According to r²SCAN+rVV10 with HSE06 band edges, the interface between Ru(0001) and Sn-ended orthorhombic perovskite-structured CaSnO3(010) has a ΦBn of 1.48 eV.
At the r²SCAN+rVV10 with HSE06 band edges level, NbSe2(0001)/CdZnTe2(112) [zincblende (110)] (remark: this method failed a lab check: a barrier's change between two metals on one substrate) shows a ΦBn of 1.51 eV and a ΦBp of 0.02 eV.
According to r²SCAN with HSE06 band edges, Si(001) with an Al overlayer (remark: this method failed a lab check: a barrier's change between two contacts on one III–V crystal; this method failed a lab check: a barrier's change between two nitrides or other such compounds on Si or Ge) has a ΦBn of 0.57 eV and a ΦBp of 0.55 eV. When Al on Si is measured, the Schottky barrier for electrons is 0.72 eV (300 K, n-type) and the Schottky barrier for holes is 0.57 eV (p-type).
According to r²SCAN with HSE06 band edges, CoPt3 on 4H-SiC(0001) (remark: this method failed its lab check) has a ΦBn of 1.98 eV and a ΦBp of 1.16 eV.
At the r²SCAN+rVV10 with HSE06 band edges level, Fm-3m Pt(111) on R-3m RbLaS2(10-14), fit 4 (remark: this method failed a lab check: a barrier's change between two metals on one substrate) shows a ΦBn of 1.42 eV and a ΦBp of 2.00 eV.
According to r²SCAN with HSE06 band edges, Si(001) with a Hf2Si overlayer, with interfacial Mo (remark: this method failed its lab check) has a ΦBn of 0.37 eV and a ΦBp of 0.75 eV.
At the r²SCAN with HSE06 band edges level, AlN(000-1) with a NiAl overlayer (remark: this method failed its lab check) shows a ΦBn of 2.13 eV and a ΦBp of 3.48 eV.
At the r²SCAN with HSE06 band edges level, ZnS(110) with a MoN overlayer (remark: this method failed a lab check: a barrier's change between two contacts on one III–V crystal; this method failed a lab check: a barrier's change between two nitrides or other such compounds on Si or Ge) shows a ΦBn of 1.36 eV and a ΦBp of 2.00 eV.
At the r²SCAN+rVV10 with HSE06 band edges level, Im-3m Nb(110) on R3c LiTaO3(11-20) (remark: this method failed a lab check: a barrier's change between two metals on one substrate) shows a ΦBn of 0.897 eV and a ΦBp of 4.35 eV.
At the r²SCAN+rVV10 with HSE06 band edges level, MgB2(10-10)/Y2SiO5(20-1) (remark: this method failed a lab check: a barrier's change between two metals on one substrate) shows a ΦBn of 1.79 eV and a ΦBp of 4.77 eV.
At the r²SCAN with HSE06 band edges level, MgRh on 3C-SiC(110) (remark: this method failed its lab check) shows a ΦBn of 0.68 eV and a ΦBp of 1.54 eV.
At the r²SCAN+rVV10 with HSE06 band edges level, Ti2AlN(0001)/triclinic HfZrO4(001) [baddeleyite (001)] (remark: this method failed a lab check: a barrier's change between two metals on one substrate) shows a ΦBn of 0.74 eV and a ΦBp of 4.63 eV.